Computed values

Dy3PbB [Pm-3m], (110) surface / r2SCAN / WF: 2.43 eV
Li5CoO4 [Aea2] / r2SCAN+U / enthalpy of formation: -1.85 eV/atom
NbCo2Pb intermetallic [Fm-3m] / LDA / enthalpy of formation: 0.13 eV/atom
BaYbCu2P2 (barium ytterbium copper phosphide) [P-3m1] / r2SCAN / magnetic moment per atom: 0.00 Bohr magnetons per atom
m-zirconium(IV) oxide, Co_Zr center / r2SCAN with HSE06 band edges / (-/2-) thermodynamic transition level above the valence band edge: 2.37 eV / (-/2-) thermodynamic transition level below the conduction band edge: 2.84 eV / (2-/3-) thermodynamic transition level above the valence band edge: 5.07 eV / (2-/3-) thermodynamic transition level below the conduction band edge: 0.13 eV
Sc3MgO [Cm] / r2SCAN (remark: metallic, and in good metals electrons carry most of the heat) / Pugh ratio (K/G): 1.65 / longitudinal sound velocity v_L: 6.56 km s⁻¹ / speed of sound (transverse waves): 3.80 km s⁻¹ / Debye sound velocity v_D: 4.22 km s⁻¹ / θ_D: 474 K / amorphous limit of the lattice thermal conductivity: 1.1 W/mK
Y3Mg3RhPdCu [P-6] / r2SCAN / unscreened plasma frequency: 3.18 eV / RMS Fermi velocity: 3.13 ×10⁵ m/s / bulk resistivity × electron mean free path: 18.9 ×10⁻¹⁶ Ω m² / plasma frequency along the direction where it is lowest: 2.58 eV / ħω_p (max): 4.13 eV / ρλ product along the best axis: 10.9 ×10⁻¹⁶ Ω m²
Tl3Mg on amorphous HfO2 / r2SCAN (remark: a learned potential made the glass) / vacuum work function of the electrode cleaved from the insulator: 3.537 eV / W_sep (unrelaxed): 0.980 J/m²
Zr5Sb3 (zirconium antimonide) [P63/mcm], (0001)-oriented surface / r2SCAN+rVV10 / E_surf: 1.40 J/m²
Ba4ZrTi3O12 (barium zirconium titanium oxide) [R-3m], positive charge carriers (holes) / r2SCAN with spin–orbit coupling / Seebeck coefficient at 900 K and a carrier concentration of 1e+18 cm⁻³: 792 μV K⁻¹ / Seebeck coefficient at 900 K and a carrier concentration of 1e+19 cm⁻³: 594 μV K⁻¹ / Seebeck coefficient at 900 K and a carrier concentration of 1e+20 cm⁻³: 396 μV K⁻¹ / Seebeck coefficient at 900 K and a carrier concentration of 1e+21 cm⁻³: 208 μV K⁻¹
Pb2PuCl8 (lead plutonium chloride) [C2/m] / r2SCAN+rVV10 / electron m* at 6° relative to the a axis: 32 m₀
Ta2NiRh intermetallic [P2/m], (2,2) superlattice / r2SCAN / crystallographic density D_x: 14.53 g cm⁻³ / average nearest-neighbour interatomic distance: 2.658 Å / a: 4.761 Å / b: 2.793 Å / c: 8.999 Å / angle between the a and c axes of the conventional cell: 90.01 deg